Simulation summary

MgCd2Te3 in Cc, temperature: 300, mass of: Mg, mass: 112.4
functional: Boltzmann equation in the hybrid HSE06, with Mg's mass set to 112.4
average κ$_{L}$ at 300 K (HSE06 BTE, one element's mass modified): 5.83 W/m·K
largest eigenvalue of the κ$_{l}$ tensor at 300 K (Peierls–Boltzmann equation, HSE06, mass of one species rescaled): 6.17 W/m·K
HSE06 Boltzmann-transport lattice thermal conductivity κ$_{l}$ along the poorest-conducting direction at 300 K after mass substitution on one element: 5.64 W/m·K
ratio of maximum to minimum directional lattice thermal conductivity at 300 K from the Boltzmann transport equation with HSE06 and a modified atomic mass for one element: 1.09
average isotopically pure lattice thermal conductivity at 300 K (BTE, HSE06, atomic mass of one element changed): 5.92 W/m·K
average fractional linewidth Γ/ω at T = 300 K from the HSE06 phonon BTE with a fictitious mass for one atomic species: 1.80 %

monoclinic CdSnSbP in No. 9, temperature: 300, mass of: P, mass: 121.8
functional: Boltzmann equation in the hybrid HSE06, with P's mass set to 121.8
average κ$_{L}$ at 300 K (HSE06 BTE, one element's mass modified): 7.00 W/m·K
largest eigenvalue of the κ$_{l}$ tensor at 300 K (Peierls–Boltzmann equation, HSE06, mass of one species rescaled): 7.57 W/m·K
HSE06 Boltzmann-transport lattice thermal conductivity κ$_{l}$ along the poorest-conducting direction at 300 K after mass substitution on one element: 6.56 W/m·K
ratio of maximum to minimum directional lattice thermal conductivity at 300 K from the Boltzmann transport equation with HSE06 and a modified atomic mass for one element: 1.15
average isotopically pure lattice thermal conductivity at 300 K (BTE, HSE06, atomic mass of one element changed): 7.07 W/m·K
average fractional linewidth Γ/ω at T = 300 K from the HSE06 phonon BTE with a fictitious mass for one atomic species: 1.20 %